First-principles data

formula & space group & theory & isochoric heat capacity (50 K) [J/(mol K)] & isochoric heat capacity (100 K) [J/(mol K)] & isochoric heat capacity (200 K) [J/(mol K)] & isochoric heat capacity (298 K) [J/(mol K)] & isochoric heat capacity (600 K) [J/(mol K)] & isochoric heat capacity (1000 K) [J/(mol K)] \\
\hline
Zr$_{2}$Pt$_{2}$GaSb (zirconium platinum gallium antimonide) & I$\bar{4}$2d & r2SCAN & 45.0 & 100.8 & 134.4 & 142.2 & 147.6 & 148.8 \\
Fe4O3F5 & Cmcm & r2SCAN+U & 30 & 103 & 200 & 244 & 283 & 293 \\
α-Cs$_{3}$Sb$_{2}$Cl$_{9}$ & P$\bar{3}$m1 & r2SCAN+rVV10 & 195 & 277 & 325 & 337 & 346 & 349 \\
monoclinic CeNbO$_{4}$ & - & r2SCAN+U & 21.0 & 54.0 & 95.4 & 116.4 & 139.2 & 145.8 \\
Sr$_{2}$Ag$_{2}$TeSeF$_{2}$ & P4mm & r2SCAN & 84.8 & 144.8 & 181.6 & 191.2 & 197.6 & 198.4 \\
MgZn$_{2}$N$_{2}$ (magnesium zinc nitride) & P$\bar{3}$m1 & r2SCAN & 19.0 & 48.0 & 85.0 & 102.0 & 118.0 & 122.0 \\
Hf$_{2}$ZrPd$_{4}$Sb$_{4}$ (hafnium zirconium palladium antimonide) & I$\bar{4}$2m & r2SCAN & 94 & 195 & 250 & 263 & 272 & 273 \\
Tm$_{2}$S$_{3}$ (thulium sulfide) & R$\bar{3}$c & r2SCAN & 35.5 & 73.5 & 106.0 & 115.5 & 122.5 & 124.0 \\